Sr<sub>2</sub>MnSO<sub>6</sub> (space group #225) by PET-OMat-S (machine-learned potential) (remark: not the ground state) → cell volume 461.8 Å³, number of formula units Z 4